FeRu5Sn6 in C2/m
functional: HISS
remark: another spin order may be lower
magnetic moment: 6.95 μB/formula unit

BaMnAlF7 in C2/c
functional: r2SCAN+U
net magnetic moment: 0.00 μB per formula unit

NpMn2 in Fd-3m
functional: SOGGA11
net moment per formula unit: 1.00 μB

pyrophyllite dehydroxylate (Al2Si4O11) in P-1
functional: GGA-PBE
magnetic moment: 0.00 μB/formula unit

SrNiWO6 in P312
functional: r2SCAN+U
total magnetic moment: 0.00 μB/formula unit

Rb4NaGaP2 in Ibam
functional: r²SCAN
magnetic moment: 0.00 μB per formula unit

MoSI in F-43m
functional: r2SCAN+D4
magnetic moment: 0.00 μB/formula unit

Pt3In2 in P63/mmc
functional: GGA-PBE
magnetic moment: 0.00 μB/formula unit

Sc5Co4Ga in P4/mmm
functional: DFT-LDA
remark: doubtful; other calculations of this phase find no net moment
magnetic moment per formula unit: 0.74 μB

Co3Zn5 in Fmmm
functional: r²SCAN
net moment m per formula unit: 0.00 μ_B

Ta2Co7 in C2/m
functional: DFT-LDA
remark: another spin order may be lower
magnetic moment per formula unit: 5.77 μB

LiSi(CN2)N in P3m1
functional: HSE
total magnetic moment: 0.00 μB/formula unit

Rb2NiZn3F10 in P-1
functional: r²SCAN
remark: another spin order may be lower
net magnetic moment: 2.00 μB per formula unit

MnIr3O8 in R-3m
functional: HSE12s
remark: doubtful
total magnetic moment: 0.01 μB/formula unit

Sr4Cr2InO9 in Fmm2
functional: PBE+U
remark: another spin order may be lower
magnetic moment: 5.01 μB per formula unit

Mn5FeIr2Ge in Pmn21
functional: r²SCAN
total magnetic moment: 0.00 μB per formula unit

Hf2Ga in P63/mmc
functional: r²SCAN
net magnetic moment: 0.00 μB/formula unit

CoV in Pm-3m
functional: optB86b-vdW+SOC
net magnetic moment: 1.85 μB per formula unit

NaAlS2 in I-42d
functional: r2SCAN+rVV10
magnetic moment: 0.00 μB/formula unit

Na6CrO4(O2)2 in P21/m
functional: r²SCAN
magnetic moment: 0.00 μB/formula unit

Ba2TaO3(BO3) in Cc
functional: r²SCAN
net moment: 0.00 μB/formula unit

Mg6SiSb2Te in P1
functional: GGA-PBE
total magnetic moment: 0.00 μB/formula unit

Na3CuFe2O6 in P-3m1
functional: r2SCAN+U
remark: the magnetic order is undecided
net magnetic moment: 0.00 μB/formula unit

ZnSn2Cl6 in P2/c
functional: r2SCAN+rVV10
total magnetic moment: 0.00 μB per formula unit